We ran r²SCAN on MnRuAs (space group Pnma) and found that its volume of the conventional unit cell is 180.1 Å³ and its number of formula units Z is 4.
We ran PBEsol on NiAg6Al (space group P4/mmm) and found that its volume of the conventional unit cell is 124.8 Å³ and its number of formula units Z is 1.
When SnGeSi3 (space group R3m) is calculated with r²SCAN, the volume of the conventional unit cell (hexagonal axes) is 701.0 Å³ and the number of formula units Z is 6.
We ran PET-OMat-S+D3(BJ) (machine-learned potential) on B4PAsSb2 (space group R3m) and found that its volume of the conventional unit cell (hexagonal axes) is 363.8 Å³ and its number of atoms in the cell is 24.
When RuPoBr6 (space group Cm) is calculated with r²SCAN+rVV10, the volume of the conventional unit cell (32 atoms) is 1013 Å³.
When cubic RbCaF3 is calculated with r²SCAN, the volume of the conventional unit cell is 88.05 Å³ and the number of formula units Z is 1.
We ran r²SCAN on Si2CSn (space group Fmm2) and found that its volume of the conventional unit cell is 298.5 Å³ and its number of formula units Z is 4.
We ran GAM on V3PtN (space group Pm-3m) and found that its volume of the conventional unit cell is 60.98 Å³ and its number of formula units Z is 1.
When PbSn4SeTe4 (space group I4mm) is calculated with PET-MAD-S 1.6 (machine-learned potential), the volume of the conventional unit cell is 644.6 Å³, the number of formula units Z is 2 and the volume per atom is 32.23 Å³.
When ZrGe2O6 (space group P-31m) is calculated with HSE06, the volume of the conventional unit cell is 93.50 Å³ and the number of atoms in the cell is 9.
We ran r²SCAN+rVV10 on LiOsO4 (space group C2/m) and found that its volume of the conventional unit cell is 253.2 Å³, its number of formula units Z is 4 and its volume per atom is 10.55 Å³.
When La2Ge3 (space group P-1) is calculated with r²SCAN, the volume of the conventional unit cell is 504.0 Å³ and the number of formula units Z is 4.
When TiNi4Al5 (space group P4/mmm) is calculated with r²SCAN, the volume of the conventional unit cell is 125.9 Å³ and the number of formula units Z is 1.
We ran r²SCAN on EuMgGe (space group Pnma) and found that its volume of the conventional unit cell is 291.4 Å³, its number of atoms in the cell is 12 and its volume per atom is 24.28 Å³.
We ran SG4 on RbAuF4 (space group P4/mmm) and found that its volume of the conventional unit cell is 117.2 Å³ and its number of formula units Z is 1.
When ScPdIn2 (space group C2/m) is calculated with PBEsol (remark: doubtful: it relaxed to a cell whose proportions differ from the given one's by over 8%), the volume of the conventional unit cell is 315.3 Å³ and the number of formula units Z is 4.